r²SCAN shifted to the HSE06 gap gives TlClO3 (R3m, no. 160) a direct-transition absorption onset at α = 1 × 10⁴ cm⁻¹ of 5.66 eV, a calculated onset–gap separation (E_onset − E_gap) of 0.00 eV, a direct-transition absorption onset at α = 10 × 10⁴ cm⁻¹ of 5.91 eV, a direct absorption coefficient at 589 nm of 0.00 per μm and an ideal PCE at 0.5 μm absorber thickness (direct transitions only) of 0.0 %. r²SCAN shifted to the HSE06 gap predicts that NaCaAsO4 (Pnma, no. 62) has a direct-transition absorption onset at α = 1 × 10⁴ cm⁻¹ of 6.16 eV, a calculated onset–gap separation (E_onset − E_gap) of 0.45 eV, a direct-transition absorption onset at α = 10 × 10⁴ cm⁻¹ of 6.76 eV, a direct absorption coefficient at 589 nm of 0.00 per μm and an ideal PCE at 0.5 μm absorber thickness (direct transitions only) of 0.0 %. r²SCAN+rVV10 shifted to the HSE06 gap gives K2SrI2Cl2 (I4/mmm, no. 139) a direct-transition absorption onset at α = 1 × 10⁴ cm⁻¹ of 4.80 eV, a calculated onset–gap separation (E_onset − E_gap) of 0.04 eV, a direct-transition absorption onset at α = 10 × 10⁴ cm⁻¹ of 5.86 eV, a direct absorption coefficient at 589 nm of 0.00 per μm and an ideal PCE at 0.5 μm absorber thickness (direct transitions only) of 0.0 %. r²SCAN+rVV10 shifted to the HSE06 gap gives CsTl2MgCl5 (Immm, no. 71) a direct-transition absorption onset at α = 1 × 10⁴ cm⁻¹ of 4.72 eV, a calculated onset–gap separation (E_onset − E_gap) of 0.03 eV, a direct-transition absorption onset at α = 10 × 10⁴ cm⁻¹ of 5.43 eV, a direct absorption coefficient at 589 nm of 0.00 per μm and an ideal PCE at 0.5 μm absorber thickness (direct transitions only) of 0.0 %. r²SCAN shifted to the HSE06 gap gives AlNb(PO4)2(SO4) (Cc, no. 9) a direct-transition absorption onset at α = 1 × 10⁴ cm⁻¹ of 4.52 eV, a calculated onset–gap separation (E_onset − E_gap) of 0.16 eV, a direct-transition absorption onset at α = 10 × 10⁴ cm⁻¹ of 4.76 eV, a direct absorption coefficient at 589 nm of 0.00 per μm and an ideal PCE at 0.5 μm absorber thickness (direct transitions only) of 0.0 %. r²SCAN+U shifted to the HSE06 gap predicts that LiRaVF6 (C2, no. 5) has a direct-transition absorption onset at α = 1 × 10⁴ cm⁻¹ of 7.22 eV, a calculated onset–gap separation (E_onset − E_gap) of 3.48 eV, a direct-transition absorption onset at α = 10 × 10⁴ cm⁻¹ of 7.65 eV, a direct absorption coefficient at 589 nm of 0.00 per μm and an ideal PCE at 0.5 μm absorber thickness (direct transitions only) of 0.1 %. r²SCAN shifted to the HSE06 gap predicts that KCN (Pmmn) has a direct-transition absorption onset at α = 1 × 10⁴ cm⁻¹ of 7.14 eV, a calculated onset–gap separation (E_onset − E_gap) of 0.25 eV, a direct-transition absorption onset at α = 10 × 10⁴ cm⁻¹ of 7.51 eV, a direct absorption coefficient at 589 nm of 0.00 per μm and an ideal PCE at 0.5 μm absorber thickness (direct transitions only) of 0.0 %. r²SCAN+rVV10 shifted to the HSE06 gap gives C26H31NO3 (P1, no. 1) a direct-transition absorption onset at α = 1 × 10⁴ cm⁻¹ of 5.40 eV, a calculated onset–gap separation (E_onset − E_gap) of 0.15 eV, a direct-transition absorption onset at α = 10 × 10⁴ cm⁻¹ of 5.72 eV, a direct absorption coefficient at 589 nm of 0.00 per μm and an ideal PCE at 0.5 μm absorber thickness (direct transitions only) of 0.0 %. r²SCAN+rVV10 shifted to the HSE06 gap gives HfP2S6 (R3, no. 146) a direct-transition absorption onset at α = 1 × 10⁴ cm⁻¹ of 2.96 eV, a calculated onset–gap separation (E_onset − E_gap) of 0.04 eV, a direct-transition absorption onset at α = 10 × 10⁴ cm⁻¹ of 3.42 eV, a direct absorption coefficient at 589 nm of 0.00 per μm and an ideal PCE at 0.5 μm absorber thickness (direct transitions only) of 4.8 %. r²SCAN+U shifted to the HSE06 gap predicts that Li4FeNbO6 (C2, no. 5) has a direct-transition absorption onset at α = 1 × 10⁴ cm⁻¹ of 3.90 eV, a calculated onset–gap separation (E_onset − E_gap) of 0.13 eV, a direct-transition absorption onset at α = 10 × 10⁴ cm⁻¹ of 4.71 eV, a direct absorption coefficient at 589 nm of 0.00 per μm and an ideal PCE at 0.5 μm absorber thickness (direct transitions only) of 0.1 %. r²SCAN+rVV10 shifted to the HSE06 gap predicts that Ba2HOBr (Cmme, no. 67) has a direct-transition absorption onset at α = 1 × 10⁴ cm⁻¹ of 4.95 eV, a calculated onset–gap separation (E_onset − E_gap) of 0.50 eV, a direct-transition absorption onset at α = 10 × 10⁴ cm⁻¹ of 5.22 eV, a direct absorption coefficient at 589 nm of 0.00 per μm and an ideal PCE at 0.5 μm absorber thickness (direct transitions only) of 0.0 %. r²SCAN shifted to the HSE06 gap gives ZnGaAlO4 (Imma, no. 74) a direct-transition absorption onset at α = 1 × 10⁴ cm⁻¹ of 5.22 eV, a calculated onset–gap separation (E_onset − E_gap) of 0.11 eV, a direct-transition absorption onset at α = 10 × 10⁴ cm⁻¹ of 5.88 eV, a direct absorption coefficient at 589 nm of 0.00 per μm and an ideal PCE at 0.5 μm absorber thickness (direct transitions only) of 0.0 %.